Q: What does r²SCANh give for VTcO4 (I4_1md, #109)?
A: The net magnetic moment is 0.00 μB/formula unit.

Q: What does r²SCAN+U give for NaTl2CrO4 (Imm2, #44)?
A: The magnetic moment is 1.00 μB/formula unit.

Q: What does r²SCAN+D4 give for cubic YHO (F-43m, #216)?
A: The net moment m per formula unit is 0.00 Bohr magnetons.

Q: What does SCAN+rVV10 give for Cs2MnCl5Br (I4mm, #107) (remark: another spin order may be lower)?
A: The total spin moment is 3.00 μB/formula unit.

Q: What does DFT-PBE give for RbPF6 (Pnnm, #58)?
A: The total spin moment is 0.00 μB/formula unit.

Task: estimate the DFT (r2SCAN) result for MnPd3H (Pm-3m, #221).
Answer: net magnetic moment 4.57 μB per formula unit

Q: What does DFT-PBEsol give for La2InFeO6 (R-3, #148) (remark: another spin order may be lower)?
A: The magnetic moment is 5.00 μB/formula unit.

Task: estimate the r²SCAN+rVV10 result for Rb3Cu2Br2Cl5 (I4/mmm, #139).
Answer: net moment m per formula unit 0.00 Bohr magnetons